Computed values

r²SCAN gives ScHf (space group Pmmn) a bulk modulus B of 81 GPa.
PBEsol gives LaAu4AgGa2 (space group R-3m) a bulk modulus B of 105 GPa.
r²SCAN predicts that SrLa2Nb2WO12 (space group C2/c) has a bulk modulus B of 99 GPa.
r²SCAN predicts that CaMgSi2O6 (space group C2/c) has a bulk modulus B of 80 GPa. When CaMgSi2O6 (C2/c) is measured, the bulk modulus is 113 GPa (diopside, single crystal, isothermal, static compression).
r2SCAN+U gives Y2FeSbO7 (space group Imma) a bulk modulus B of 188 GPa.
r²SCAN gives CeBN (space group Cmcm) a bulk modulus B of 156 GPa.
r²SCAN predicts that Fe6Ni2Al (space group R-3) has a bulk modulus B of 173 GPa.
r²SCAN gives EuZnGe (space group P6_3/mmc) a bulk modulus B of 56 GPa.
r2SCAN+rVV10 predicts that CsP5 (space group Pmc2_1) has a bulk modulus B of 25 GPa.
r²SCAN predicts that Sr2Ni2GeN (space group Immm) has a bulk modulus B of 78 GPa.
r²SCAN gives TbFe6Ga6 (space group Immm) a bulk modulus B of 125 GPa.
MACE-MPA-0 (machine-learned potential) predicts that CoNi2 (space group P-3m1) has a bulk modulus B of 210 GPa.
r²SCAN gives Ba4Nb2TeO12 (space group R3m) a bulk modulus B of 109 GPa.
r²SCAN predicts that Ca4Mn2O7 (space group Cmce) has a bulk modulus B of 116 GPa.
PBEsol gives CaIn2As2 (space group R-3m) a bulk modulus B of 51 GPa.
r2SCAN+rVV10 gives Ba6Bi2ON (space group Fm-3m) a bulk modulus B of 42 GPa.
r2SCAN+rVV10 gives C10H13O11Pr (space group P-1) a bulk modulus B of 28 GPa.
r²SCAN gives Bi7FeAl8(BO3)16 (space group C2) a bulk modulus B of 31 GPa.
r²SCAN gives PbHg3S4 (space group P-43m) a bulk modulus B of 52 GPa.
r²SCAN gives LaZrRh (space group P4/nmm) a bulk modulus B of 87 GPa.
r²SCAN predicts that Sc6Ge2SbS3 (space group C2/m) has a bulk modulus B of 83 GPa.
r²SCAN predicts that AgAl(SeO4)2 (space group P-3) has a bulk modulus B of 41 GPa.
r²SCAN gives YHf3O3N3 (space group R-3) a bulk modulus B of 199 GPa.
r²SCAN predicts that YCoGa3Ge (space group I4mm) has a bulk modulus B of 97 GPa.
r2SCAN+rVV10 predicts that HfTaTe (space group P4/nmm) has a bulk modulus B of 64 GPa.
r²SCAN predicts that Na2CdSiO4 (space group Pc) has a bulk modulus B of 75 GPa.
r2SCAN+rVV10 gives SrIrIn4 (space group Pmma) a bulk modulus B of 70 GPa.
r²SCAN gives ScPd5Al4 (space group P4/mmm) a bulk modulus B of 158 GPa.
rVV10 gives Sn3Se4Te2 (space group P3m1) a bulk modulus B of 27 GPa.
r²SCAN predicts that Mo2O3 (space group R-3c) has a bulk modulus B of 294 GPa.
PET-MAD-S 1.6 (machine-learned potential) gives TiAu2 (space group P4/nmm) a bulk modulus B of 129 GPa.
r2SCAN+rVV10 gives BaMg2Bi2 (space group I4/mmm) a bulk modulus B of 36 GPa.